{"formula": "MnAu6Sn", "sg": "P4/mmm", "xc": "r2SCAN meta-GGA", "net magnetic moment [μB per atom]": 0.00}
{"formula": "Ti2MoB6", "sg": "P6/mmm", "xc": "r2SCAN meta-GGA", "nearest neighbours (B–B) [Å]": 1.73, "nearest neighbours (Ti–B) [Å]": 2.37, "nearest neighbours (Mo–B) [Å]": 2.38}
{"formula": "GeSiC", "sg": "P3m1", "case": "under 1.5 GPa pressure", "xc": "DFT (PBEsol)", "density of states within about 0.2 eV of the Fermi level [states/eV per atom]": 0.208, "Drude plasma energy (mean over directions) [eV]": 4.806, "Drude plasma energy (in the basal plane) [eV]": 5.035, "Drude plasma energy (along c) [eV]": 4.312, "resistivity times mean free path, ρλ (mean over directions) [10⁻¹⁶ Ω m²]": 17.01, "resistivity times mean free path, ρλ (in the basal plane) [10⁻¹⁶ Ω m²]": 16.15}
{"formula": "Lu2GeO5", "sg": "C2/c", "xc": "r2SCAN meta-GGA", "energy above hull [meV/atom]": 19, "cohesive energy [eV/atom]": 6.48, "density [g/cm³]": 7.73}
{"formula": "AgCrSnCl6", "sg": "P312", "xc": "r²SCAN+U+rVV10", "electrons per atom (filled shells, Sn 5p)": 1.3, "electrons per atom (filled shells, Cl 3p)": 5.5, "band centre from the valence band top (filled shells, Cl 3p) [eV]": -3.15}
{"formula": "AgAlGeO4", "sg": "I-4", "case": "at 300 K", "xc": "r2SCAN meta-GGA", "frequency below which heat is carried in 100 nm grains (50%) [cm-1]": 76, "frequency below which heat is carried in 100 nm grains (90%) [cm-1]": 291}
{"formula": "Ti4SiBi2", "sg": "I4/mcm", "xc": "r2SCAN meta-GGA", "states at Fermi level with spin-orbit coupling [per eV per atom]": 0.91}
{"formula": "Ni8Zn", "sg": "I4/mmm", "xc": "r2SCAN meta-GGA", "formation energy [eV per atom]": -0.04}